At the r2SCAN level, Fe6B2P in Immm shows a magnetic polarization J of 1.77 T and a degree of spin polarisation at the Fermi energy of -33 %.
At the r2SCAN+rVV10 level, CuIn5Se4S4 in P-42m (at 600 K) shows a frequency at 50% cumulative lattice thermal conductivity of 31 cm-1 and a frequency at 90% cumulative lattice thermal conductivity of 67 cm-1.
At the r2SCAN shifted to the HSE06 gap+SOC level, TlCaTeI in R3m shows a calculated energy difference ΔE (absorption onset minus band gap) of 0.63 eV, a direct absorption edge (α = 10 μm⁻¹) of 3.11 eV, an optical absorption coefficient for vertical transitions at a wavelength of 589 nm of 0.00 per μm and an ideal solar cell efficiency η (thickness L = 0.5 μm, direct absorption) of 6.1 %.
At the r2SCAN shifted to the HSE06 gap level, AlP3O9 in Cc shows a direct absorption edge (α = 1 μm⁻¹) of 8.74 eV, a calculated energy difference ΔE (absorption onset minus band gap) of 0.89 eV, a direct absorption edge (α = 10 μm⁻¹) of 9.71 eV, an optical absorption coefficient for vertical transitions at a wavelength of 589 nm of 0.00 per μm and an ideal solar cell efficiency η (thickness L = 0.5 μm, direct absorption) of 0.0 %.
At the r2SCAN level, MgW2Ir3 in P4/mmm shows a ħω_p of 6.37 eV, a root-mean-square Fermi velocity of 6.84 ×10⁵ m/s, a ρλ of 8.75 ×10⁻¹⁶ Ω m², a plasma frequency along the direction where it is lowest of 5.65 eV, an ωp,max of 6.70 eV and a ρλ product along the best axis of 8.06 ×10⁻¹⁶ Ω m².
At the r2SCAN level, DyPt2Si2 in P4/nmm shows a ΔEf of -1.17 eV per atom.
At the r2SCAN+rVV10 level, amorphous tantalum titanium zirconium yttrium oxide (Ta0.31Ti0.27Zr0.27Y0.15O2.08) (remark: a learned potential made the glass) shows a harmonic phonon specific heat at 500 K of 0.484 J/(g K) and a harmonic phonon specific heat at 600 K of 0.501 J/(g K).
According to r2SCAN, AgBS2 in I-42d has a specific heat at constant volume at 298 K of 0.441 J/(g K).